First-principles data

Task: estimate the r2SCAN+rVV10 with HSE06 band edges result for the silver mercury aluminum telluride AgHg2AlTe4 in I-42m.
Answer: p-type Fermi-level pinning energy relative to the valence band maximum 0.29 eV and n-type Fermi-level limit below the conduction band edge 0.16 eV

Q: What does r2SCAN+rVV10 with HSE06 band edges give for Cu2HgSnTe2Se2 in C2?
A: The p-type Fermi-level pinning energy relative to the valence band maximum is -0.07 eV and the n-type Fermi-level limit below the conduction band edge is -0.04 eV.

Q: What does r2SCAN+rVV10 with HSE06 band edges give for CaAgSbTe3 in P21/m?
A: The p-type Fermi-level pinning energy relative to the valence band maximum is 0.25 eV and the n-type Fermi-level limit below the conduction band edge is 0.79 eV.

Task: estimate the r2SCAN with HSE06 band edges result for RuIn3 in P42/mnm.
Answer: p-type Fermi-level pinning energy relative to the valence band maximum -0.58 eV and n-type Fermi-level limit below the conduction band edge -0.56 eV

Task: estimate the r2SCAN+rVV10 with HSE06 band edges result for the thallium silver telluride TlAgTe in Pnma (remark: only lower bounds).
Answer: p-type Fermi-level pinning energy relative to the valence band maximum -0.36 eV and n-type Fermi-level limit below the conduction band edge 0.48 eV

Task: estimate the r2SCAN with HSE06 band edges result for Mg2Te2O7 in Cm.
Answer: p-type Fermi-level pinning energy relative to the valence band maximum 1.39 eV

Task: estimate the r2SCAN with HSE06 band edges result for the ruthenium hafnium silicide Ru2HfSi in Fm-3m.
Answer: p-type Fermi-level pinning energy relative to the valence band maximum -1.67 eV and n-type Fermi-level limit below the conduction band edge 0.25 eV